Computed values

Within revPBE+D3, B₄Nd (P4/mbm) is found to have a cell volume V of 209.4 Å³, a number of formula units Z of 4 and a volume per atom of 10.47 Å³.
SSe₈ (C2) was studied in r2SCAN+rVV10, where its cell volume V (Z = 2) equals 479.2 Å³.
Within OFR2, rock-salt NpTe is found to have a cell volume V (Z = 4) of 234.5 Å³.
BSc₃Sn (Pm-3m) was studied in DFT (PBEsol), where its cell volume V (5 atoms) equals 97.45 Å³.
AsCa₂InSb (P2₁/m) was studied in r2SCAN+rVV10, where its cell volume V (Z = 2) equals 272.0 Å³.
Within r2SCAN+rVV10, CsI₆K₂Sc (R3) is found to have a cell volume V (hexagonal axes) of 1419 Å³, a number of atoms in the cell of 30 and a volume per atom of 47.31 Å³.
MgPtSi (Pnma) was studied in DFT (r2SCAN), where its cell volume V (Z = 4) equals 192.0 Å³.
Within PET-OMat-S (machine-learned potential), AsGaInN (Pm) is found to have a cell volume V of 312.7 Å³ and a number of formula units Z of 4.